DFT results

We ran DFT (r2SCAN) on the Mg-Ag-Zn-Al compound MgAg2ZnAl [P3m1] (remark: metallic, and in good metals electrons carry most of the heat) and found that its bulk over shear modulus is 2.39, its longitudinal sound speed is 4.53 km/s, its transverse sound speed is 2.34 km/s, its mean sound speed is 2.62 km/s, its Debye temperature is 297 K and its minimum lattice thermal conductivity is 0.74 W/(m K).

We ran DFT (PBE) on alpha-Ti3SiC2 and found that its elastic constant C33 is 350 GPa, its elastic constant C44 is 150 GPa and its elastic constant C66 is 137 GPa.

When C8H8I2 [P21/c] is calculated with r2SCAN+rVV10 shifted to the HSE06 gap, the refractive index at 589 nm (at 38° from c) is 1.88, the refractive index at 589 nm (along b) is 1.89 and the refractive index at 589 nm (at 27° from a) is 2.45.

We ran DFT (r2SCAN) on Sr2Pd3InAs4 [P-4m2] and found that its density is 7.13 g/cm³.

We ran r2SCAN+rVV10 on barium zinc zirconium telluride (Ba2ZnZrTe5) [Cmc21] and found that its band centre from the valence band top (filled shells, Te 5s) is -10.52 eV, its electrons per atom (filled shells, Te 5p) is 5.0 and its band centre from the valence band top (filled shells, Te 5p) is -2.02 eV.

When an InAs(100)/RbN3(001) stack is calculated with r2SCAN+rVV10, the work of separation is 0.91 J/m², the shortest distance across is 2.33 Å and the interface dipole is 0.47 eV.

When Nb2MoRu [P4/mmm] is calculated with DFT (r2SCAN), the states at the Fermi level per eV per atom of its element (Nb 4d) is 0.29, the states at the Fermi level per eV per atom of its element (Mo 4d) is 0.30 and the states at the Fermi level per eV per atom of its element (Ru 4d) is 0.30.

When a SnO2(110)/SiC2N4(110) stack is calculated with r2SCAN+rVV10, the work of separation is 0.208 J/m², the shortest distance across is 2.10 Å and the interface dipole is 2.65 eV.

When electrons in the conduction band of Ba2 N1 Sb1 Zn1 [P21/m] is calculated with r2SCAN + SOC (remark: The undoped crystal's own electrons and holes change the coefficient by 10 μV/K or more up to 10¹⁸ per cm³ at 600 K and up to 10¹⁹ at 900 K, and the second set's often at heavier doping and lower temperature too. Those values, of which some even have their sign reversed, hang on the gap, and on giving electrons and holes the same relaxation time. r2SCAN usually makes a gap too narrow. HSE06 gives these bands a gap of 0.96 eV), the Seebeck coefficient at 900 K (doping 1e+18 per cm³) is 144 μV/K, the Seebeck coefficient at 900 K (doping 1e+19 per cm³) is -254 μV/K, the Seebeck coefficient at 900 K (doping 1e+20 per cm³) is -306 μV/K and the Seebeck coefficient at 900 K (doping 1e+21 per cm³) is -126 μV/K.

We ran the study of a defect (r2SCAN, along one configuration coordinate) on In on P's site in β-CdP2 [P43212] and found that its width of the defect's emission band at half its height, at 300 K is 0.21 eV and its defect's Huang-Rhys factor is 7.7.

We ran DFT (r2SCAN) on lanthanum zirconium niobium nitride (LaZrNbN3) [P21/m] and found that its elastic constant (C11) is 447 GPa, its elastic constant (C12) is 117 GPa, its elastic constant (C13) is 123 GPa, its elastic constant (C22) is 348 GPa, its elastic constant (C23) is 145 GPa and its elastic constant (C33) is 396 GPa.

When K3UO2F5 [I41/a] is calculated with DFT (r2SCAN), the formation energy is -3.31 eV per atom.

We ran r2SCAN with HSE06 band edges on the P self-interstitial (P_i) in Al2 As1 P1 [P-4m2] (in the growth environment that most promotes this defect) and found that its formation energy with Fermi level in mid gap is 3.41 eV.

When R-3 TiNb3O6(10-11) on Fm-3m AgCl(110) is calculated with r2SCAN+rVV10, the work of separation is 0.816 J/m², the shortest distance across is 2.29 Å and the interface dipole is -1.06 eV.

We ran DFT (r2SCAN) on Cu2 Mn1 S1 Se3 Sn1 [Cm] and found that its energy above hull is 30 meV/atom, its cohesive energy is 3.62 eV/atom, its density is 5.19 g/cm³ and its formation energy with spin-orbit coupling is -0.515 eV/atom.

When a neutral vacancy on the Se sublattice (VSe) in Pd2 S3 Se1 [Pc] (24-atom supercell, referenced to the pure elements) is calculated with hybrid DFT (HSE06) (remark: doubtful: it includes the strain energy of another functional's geometry), the formation energy is 2.25 eV.

When Ba1 O1 Pd1 S2 [Cmcm] is calculated with rVV10, the density of states within about 0.2 eV of the Fermi level is 0.487 states/eV per atom.

We ran DFT (r2SCAN) on magnesium nickel arsenide (MgNiAs) [Pnma] and found that its bulk modulus is 109 GPa.

When Ca5RhAu4 [P4/mmm] is calculated with DFT (r2SCAN), the interband ε2 (3 eV) is 5.4 and the interband ε2 (5 eV) is 4.8.

When S1 Sc2 Se2 [C2/m] (T/K = 600) is calculated with DFT (r2SCAN), the lattice thermal conductivity within one 100 nm grain (a) is 1.8 W/(m K), the lattice thermal conductivity within one 100 nm grain (b) is 1.9 W/(m K) and the lattice thermal conductivity within one 100 nm grain (c) is 1.5 W/(m K).

When the Y-Sc compound YSc11 [P6/mmm] is calculated with DFT (r2SCAN), the states at the Fermi level is 1.04 per eV per atom.

When lead palladium oxide (PbPdO2) [Imma] is calculated with DFT (r2SCAN), the formation energy is -0.93 eV per atom.

We ran DFT (r2SCAN) on a neutral vacancy on the O sublattice (VO) in O6 Te1 Zn3 [R-3] (oxygen-rich environment) and found that its formation energy is 2.65 eV.

We ran hybrid DFT (HSE06) on the Ta-Ru-Co-Ni compound Ta2RuCo3Ni2 [Cmmm] and found that its calculated band gap is 0.00 eV.

We ran r2SCAN + SOC on hole carriers in sodium tin oxide (Na4SnO3) [Cc] and found that its Seebeck coefficient at 600 K (doping 1e+18 per cm³) is 708 μV/K, its Seebeck coefficient at 600 K (doping 1e+19 per cm³) is 510 μV/K, its Seebeck coefficient at 600 K (doping 1e+20 per cm³) is 314 μV/K and its Seebeck coefficient at 600 K (doping 1e+21 per cm³) is 128 μV/K.

When the Mg-Zn compound Mg5Zn24 [I-43m] is calculated with DFT (r2SCAN), the reflectance (450 nm) is 81 %, the reflectance (550 nm) is 81 %, the reflectance (633 nm) is 81 % and the reflectance (650 nm) is 81 %.

When PbHgSeTe [P4mm] is calculated with DFT (PBEsol), the volume is 28.3 Å³ per atom.

We ran DFT (r2SCAN) on the (100) facet of niobium antimonide (Nb5Sb4) [I4/m] (top layer Sb, then Nb) and found that its outer atoms move out from slab middle (Sb) is 0.46 Å.

We ran hybrid DFT (HSE06) on Hf on Si's site next to a vacancy of N in β-Si3N4 [P63/m] and found that its transition level above valence band (-1/-2) is 4.82 eV, its transition level below conduction band (-1/-2) is 0.96 eV, its transition level above valence band (-2/-3) is 5.49 eV and its transition level below conduction band (-2/-3) is 0.28 eV.

When the Ca-Ag-Sn compound CaAg3Sn3 [R-3] is calculated with DFT (r2SCAN), the calculated band gap is 0.00 eV.

We ran r2SCAN+U shifted to the HSE06 gap on Ge1 Mo1 O6 Pa1 [P-31c] and found that its onset of direct absorption at 1 per μm is 3.44 eV, its calculated onset above band gap is 0.36 eV, its onset of direct absorption at 10 per μm is 4.03 eV, its direct absorption at 589 nm is 0.00 per μm and its efficiency of an ideal solar cell 0.5 μm thick by direct absorption is 2.0 %.

We ran DFT (PBEsol) on barium zirconium titanium nitride (Ba2ZrTiN4) [P4mm] (-1.2% isotropic strain within the (001) plane) and found that its lowest optical phonon at the zone centre (negative if imaginary) is 77.59 cm⁻¹.